Ba6SnTe3I2 (space group C2/m) | r2SCAN+rVV10 | distance to the convex hull 4 meV atom⁻¹ | cohesive energy Ec 4.05 eV/atom | theoretical density 4.95 g cm⁻³ | formation enthalpy with spin-orbit coupling -1.776 eV/atom
monoclinic Hf2Se3 (space group Cc, No. 9) | G₀W₀@r2SCAN | excited-electron lifetime at 2 eV from one-shot GW 4.1 fs | electron inelastic mean free path λ at 2 eV in the G0W0 approximation 0.8 nm | electron inelastic mean free path λ at 5 eV in the G0W0 approximation 0.4 nm | quasihole lifetime at 2 eV from one-shot GW 15.2 fs | inelastic mean free path (IMFP) of 2 eV holes from G₀W₀ 5.7 nm
orthorhombic Y3RhAg2 (space group Cmmm, No. 65) | r2SCAN | atomic volume 22.5 Å³ per atom
tetragonal MgTi4N5 (space group I4/m, No. 87) | r2SCAN | theoretical density 5.01 g cm⁻³ | energy above the convex hull of competing phases -2 meV atom⁻¹ | cohesive energy Ec 6.25 eV/atom | N(EF) 0.26 per eV per atom
diamond cubic Si (space group Fd-3m), B on Si's site next to interstitial Si | r2SCAN | binding energy (energy cost of separating the pair) for B_{Si}[−] + Si_{i}[2+] → (B_{Si}-Si_{i})[+] 1.08 eV | binding energy (energy cost of separating the pair) for B_{Si}[−] + Si_{i}[0] → (B_{Si}-Si_{i})[−] 0.66 eV
orthorhombic La5Co6 (space group Cmmm, No. 65) | r2SCAN | largest local spin moment inside an integration sphere 1.62 μB
Li2CdO2 (space group P-3m1) | r2SCAN | average electron effective mass 0.43 mₑ
triclinic CsWH2Cl8 (space group P-1, No. 2) | r2SCAN+U+rVV10 | closest H–Cl contact distance 1.31 Å | closest W–Cl contact distance 2.32 Å | closest Cs–Cl contact distance 3.58 Å
monoclinic BaSnS2 (space group P21/c, No. 14) | HSE06 | magnetic moment per atom 0.00 μB/atom
orthorhombic BaSi6ON8 (space group Imm2, No. 44), vacant N site, Wyckoff position 4c at (0.23, 0, 0.44) | DD-RSH-CAM | transition level ε(+/−) measured from the VBM 4.38 eV | transition level ε(+/−) measured down from the CBM 2.34 eV | transition level ε(−/2−) measured from the VBM 5.68 eV | transition level ε(−/2−) measured down from the CBM 1.05 eV | transition level ε(2−/3−) measured from the VBM 6.19 eV | transition level ε(2−/3−) measured down from the CBM 0.53 eV
rhombohedral Ir2CoAl4 (space group R-3m, No. 166) | PBEsol | heat of formation -0.73 eV/atom
tetragonal Sc3Ag2Al (space group P4/mmm, No. 123) | r2SCAN | G-modulus 39.2 GPa | Young's modulus of elasticity 102 GPa | Poisson coefficient 0.30 | theoretical density 5.29 g cm⁻³ | B 86.4 GPa | universal anisotropy 1.5
triclinic Ag9AlS6 (space group P1, No. 1) | r2SCAN | blueshift of the highest-frequency Raman-active mode under 1% linear compression 12.8 cm^-1
tetragonal BaSr2GaO4F (space group I4/mcm, No. 140), conduction-band electrons | r2SCAN + SOC | thermopower at 300 K for a doping level of 1e+18 cm⁻³ -378 uV/K | thermopower at 300 K for a doping level of 1e+19 cm⁻³ -190 uV/K | thermopower at 300 K for a doping level of 1e+20 cm⁻³ -57 uV/K
tetragonal Sc2Rh5B2Sb (space group P4/mbm, No. 127) | r2SCAN | heat of formation -0.87 eV/atom
tetragonal La2Rh4Ga3Sn (space group P-4m2, No. 115) | r2SCAN | reflectivity (450 nm) 50 % | reflectivity (550 nm) 56 % | reflectivity (633 nm) 53 % | reflectivity (650 nm) 53 %
rocksalt AmS | r2SCAN | magnetic moment per atom 3.48 μB/atom
NaYCo2F8 (space group Cmmm) | r2SCAN+U | hole effective mass along [100] 26 mₑ
L11 PtPd | r2SCAN (remark: without LO-TO splitting) | highest Γ-point phonon frequency 213 cm^-1
In9Ga2Sn (space group P4/mmm) | r2SCAN | In 5s contribution to N(EF) in states per eV per In atom 0.14 | In 5p contribution to N(EF) in states per eV per In atom 0.26 | Ga 4s contribution to N(EF) in states per eV per Ga atom 0.12 | Ga 4p contribution to N(EF) in states per eV per Ga atom 0.32 | Sn 5s contribution to N(EF) in states per eV per Sn atom 0.096 | Sn 5p contribution to N(EF) in states per eV per Sn atom 0.42
CaIrGe3 (space group I4mm) | r2SCAN | unscreened Drude plasma energy 4.20 eV | smallest principal value of unscreened ħω_p 3.81 eV | energy of the lowest-lying plasmon 17.17 eV | plasmonic FOM (−Re ε/Im ε) at 633 nm 0.58 | αs (opaque sample) 41 % | T_lum (film thickness 10 nm) 33 %
rhombohedral Cs4ThNp3Se8 (space group R-3m, No. 166) | r2SCAN+rVV10 | density of states at the Fermi energy including spin-orbit interaction 0.41 per eV per atom
Fr2AgInF6 (space group Fm-3m) | r2SCAN shifted to the HSE06 gap | direct absorption edge (α = 10 μm⁻¹) 6.76 eV | α_direct at λ = 589 nm 0.00 per μm | ideal solar cell efficiency for a 0.5 μm thick absorber with direct absorption only 0.0 %
trigonal NaLiMoCl6 (space group P-31c, No. 163) | r2SCAN+U | heat of formation -1.52 eV/atom